Calculated properties

ZnLaAsO (space group R-3m, No. 166) was studied in r²SCAN, where its number of 4s electrons per arsenic atom in filled states equals 1.7, its occupied As 4s band center relative to the valence band maximum equals -10.89 eV, its number of 4p electrons per arsenic atom in filled states equals 4.5, its occupied As 4p band center relative to the valence band maximum equals -2.60 eV, its number of 2p electrons per oxygen atom in filled states equals 4.7 and its occupied O 2p band center relative to the valence band maximum equals -4.00 eV. SnPtCoSc (space group F-43m, No. 216) was studied in r²SCAN, where its number of 5s electrons per tin atom in filled states equals 1.4, its tin 5s band centre (filled states only, Fermi level at zero) equals -8.87 eV, its number of 5p electrons per tin atom in filled states equals 3.2 and its tin 5p band centre (filled states only, Fermi level at zero) equals -4.16 eV. Ca2Au2In3Al (space group Cm) was studied in r²SCAN, where its number of 3p electrons per aluminum atom in filled states equals 2.5 and its aluminum 3p band centre (filled states only, Fermi level at zero) equals -3.07 eV. Hf8Sb2As (space group C2/m, No. 12) was studied in r²SCAN, where its number of 4s electrons per arsenic atom in filled states equals 1.5, its arsenic 4s band centre (filled states only, Fermi level at zero) equals -11.85 eV, its number of 4p electrons per arsenic atom in filled states equals 3.8 and its arsenic 4p band centre (filled states only, Fermi level at zero) equals -3.88 eV.